DFT results

formula; space group; theory; formation energy from the elements [eV per atom]
In3SbS6; P21/m; r2SCAN+rVV10; -0.63
TiMo5Al2; P-4m2; r2SCAN; -0.28